Mo3N2 (space group R-3m) by HSE06+D3 => unit cell volume (hexagonal axes) 160.2 Å³, number of atoms in the cell 15
Rb2NaTlF6 (space group Fm-3m) by r²SCAN => unit cell volume 679.6 Å³, number of atoms in the cell 40, volume per atom 16.99 Å³
ordered Al0.5Ga0.5Se (space group Cm) by rVV10 => unit cell volume 619.1 Å³, number of atoms in the cell 24
Cs24PdTh12Se35 (space group Cm) by HSEsol => unit cell volume 5312 Å³, number of formula units Z 2
Ta5Rh (space group Cmmm) by GGA-PBEsol => unit cell volume (12 atoms) 202.3 Å³
CsMgF3 (space group Pm-3m) by PET-MAD-S 1.6 (machine-learned potential) => unit cell volume 73.65 Å³, number of atoms in the cell 5
MnZnSe2 (space group P3m1) by PET-OMat-S (machine-learned potential) => unit cell volume (4 atoms) 99.09 Å³
Hg2MgZn3Se6 (space group P1) by RPBE => unit cell volume (12 atoms) 335.7 Å³
VWN2 (space group Pmm2) by GGA-PBE => unit cell volume (Z = 1) 38.17 Å³
HfF4 (space group C2/m) by r2SCAN+rVV10 => unit cell volume 248.2 Å³, number of formula units Z 4
CsCl-type FeAl by GGA-PBEsol => unit cell volume 23.05 Å³, number of formula units Z 1, volume per atom 11.53 Å³
Mg8Hg3RuS12 (space group P1) by HSEsol => unit cell volume (Z = 1) 549.6 Å³
CaAlYZn (space group P4mm) by SOGGA => unit cell volume 92.39 Å³, number of atoms in the cell 4
Sn7C (space group Pm) by LDA => unit cell volume 221.5 Å³, number of atoms in the cell 8, volume per atom 27.69 Å³
GaRhO3 (space group P63/mmc) by r²SCAN => unit cell volume 103.9 Å³, number of atoms in the cell 10
BaTiPb2O6 (space group P4mm) by mBEEF => unit cell volume (10 atoms) 150.4 Å³